Computed values

CoSn2 (No. 140), Sn-site Pb, 1 in 16 | DFT-PBEsol | substitutional energy 0.71 eV
Ba4Bi3NiO12 (No. 229) | r²SCAN+U | density of states at the Fermi level 0.075 per eV per atom
a-Zr0.54Hf0.38Ba0.08O1.28N0.43 | r²SCAN+rVV10 (remark: a learned potential made the glass) | cv (harmonic, 500 K) 0.392 kJ/(kg K) | cv (harmonic, 600 K) 0.405 kJ/(kg K)
C3Cr4N3V2 (No. 156) | DFT-r2SCAN | mean atomic volume 8.3 Å3/atom
MgNiO2 (No. 123), temperature: 300, grain: 20 | Boltzmann equation in PET-OMat, on a structure that the potential relaxed and DFT didn't | κl,avg (grain size 20 nm, 300 K, MLIP-BTE) 9.17 W/(m K)
Cl8Pb2RbY (No. 10) | r²SCAN+rVV10 | theoretical band gap Eg 3.78 eV
C4H15NO12Si5 (P21) | r²SCAN+rVV10 | N 2p orbital occupancy per atom 2.3 | nitrogen 2p band centre (filled states only, valence band top at zero) -5.05 eV | H 1s orbital occupancy per atom 0.6 | hydrogen 1s band centre (filled states only, valence band top at zero) -4.42 eV | Si 3p orbital occupancy per atom 0.9 | silicon 3p band centre (filled states only, valence band top at zero) -4.78 eV
As2Ba6PTe (No. 14) | r²SCAN+rVV10 | mean atomic volume 41.7 Å3/atom
CsFH2Sr (No. 123), at 1.5 GPa | r²SCAN+D3(BJ)-ATM | mean atomic volume 21.0 Å3/atom
ordered Cd0.25Zn0.75O (No. 25) | PET-OMat-S+D3(BJ) (machine-learned potential) | modulus of rigidity (Hill average) 32.96 GPa | E_VRH 90.82 GPa | Poisson's ratio (Voigt–Reuss–Hill average) 0.378 | longitudinal wave velocity of the polycrystalline aggregate 5.331 km/s | polycrystalline shear wave velocity 2.364 km/s | Debye temperature ΘD from the average sound velocity 336.8 K
AgCd2GaS4 (No. 121) | DFT-r2SCAN | elastic stiffness constant C11 80.3 GPa | elastic stiffness constant C12 56.8 GPa | elastic stiffness constant C13 56.6 GPa | elastic stiffness constant C33 74.7 GPa | elastic stiffness constant C44 26.3 GPa | elastic stiffness constant C66 28.4 GPa
GaRh5Zr2 (No. 55) | DFT-r2SCAN | optical reflectivity R at 450 nm 56 % | optical reflectivity R at 550 nm 55 % | optical reflectivity R at 633 nm 53 % | optical reflectivity R at 650 nm 53 %
TbN(100) [Fm-3m] contacted by Nb3Al2C(100) [P4_132] | r²SCAN+rVV10 with HSE06 band edges (remark: this method failed a lab check: a barrier's change between two metals on one substrate; 4f levels left out) | Schottky barrier to the conduction band -0.348 eV | Schottky barrier to the valence band 1.08 eV
Cs2VI5Cl (Cm) | DFT-HSE06 | theoretical lowest direct bandgap 0.28 eV
BaVO3 (Pm-3m) | r²SCAN+U | optical reflectivity R at 450 nm 27 % | optical reflectivity R at 550 nm 23 % | optical reflectivity R at 633 nm 16 % | optical reflectivity R at 650 nm 14 %
spinel ZnIn2O4 (Fd-3m), (110) surface, ending in half a plane of InO2 over ZnInO2 | DFT-r2SCAN | theoretical Eg(surface) 1.07 eV
Y2Sc2Rh (C2/c) | DFT-r2SCAN | net magnetic moment μ 0.19 μB/atom
Y2SiO5 (P21/c), at 600 K | DFT-r2SCAN | median heat-carrier MFP 4.7 nm | median group velocity of heat-carrying phonons 3.3 km/s | median relaxation time of heat-carrying phonons 1.4 ps
O2Ti3 (No. 167) | DFT-r2SCAN | electrical resistivity along the a axis at 300 K 77 μΩ-cm | resistivity ρc at T = 300 K 60 μΩ-cm
F6Li3Rh (No. 148) | r²SCAN shifted to the HSE06 gap | ordinary index no at 589 nm (E ⊥ c) 1.56 | nc(589 nm) 1.57
SrSiO3 (Pm-3m), electrons | HSE06+SOC | absolute Seebeck coefficient S(T = 300 K) at doping level N = 1e+18 cm⁻³ -352 μV/K | absolute Seebeck coefficient S(T = 300 K) at doping level N = 1e+19 cm⁻³ -167 μV/K | absolute Seebeck coefficient S(T = 300 K) at doping level N = 1e+20 cm⁻³ -47 μV/K
AlInAs2(100) [P-4m2] [zincblende (110)] contacted by PtCoO2(01-12) [R-3m] | r²SCAN+rVV10 with HSE06 band edges (remark: this method failed a lab check: a barrier's change between two metals on one substrate) | Schottky barrier to the conduction band 0.43 eV | Schottky barrier to the valence band 0.97 eV
2H-MoSe2 (No. 194), Mo-site vacancy | r²SCAN+rVV10 with HSE06 band edges | (2-/3-) level relative to the valence band maximum 1.22 eV | (2-/3-) level's depth below the conduction band minimum 0.17 eV
monoclinic As2Co (010) surface, top layer As, then Co | DFT-r2SCAN | half the trace of the surface stress tensor (tensile positive) 0.2 N/m